First-principles data

Compound; Space group; Functional; Result
Li2Sn3S4; R-3m, No. 166; r²SCAN+rVV10; unit cell volume (hexagonal axes, Z = 3) 586.2 Å³
BaCN2; Pnnm; r²SCAN; "unit cell volume (Z = 2) 155.0 Å³; volume per atom 19.38 Å³"
CoPd3Ge2; P3m1, No. 156; PET-OMat-S (machine-learned potential); "unit cell volume (12 atoms) 175.9 Å³; volume per atom 14.66 Å³"
TaRuRhCo; Pmmm, No. 47; GGA-PBE; unit cell volume (4 atoms) 55.74 Å³
Ga8PAs3Sb4; R3m, No. 160; GGA-PBEsol; "unit cell volume (hexagonal axes) 1211 Å³; number of formula units Z 3"
ZnInAsS; R3m, No. 160; r²SCAN; "unit cell volume (hexagonal axes) 291.6 Å³; number of atoms in the cell 12; volume per atom 24.30 Å³"
Se2S; P21; r²SCAN+D3(BJ); unit cell volume (6 atoms) 161.5 Å³
Ac2Cu2Se; R-3m; r²SCAN; "unit cell volume (hexagonal axes) 402.8 Å³; number of formula units Z 3"
In4Ga2P3As3; P-4m2, No. 115; TPSSh; "unit cell volume 304.2 Å³; number of formula units Z 1"
Na2NbBiO6; R3, No. 146; MACE-MPA-0 (machine-learned potential); unit cell volume (hexagonal axes, 30 atoms) 426.7 Å³
SrPbCl2I2; P-1, No. 2; r²SCAN+rVV10; "unit cell volume (12 atoms) 426.3 Å³; volume per atom 35.53 Å³"
WN; P63mc; GGA-PBEsol; "unit cell volume 160.1 Å³; number of formula units Z 8"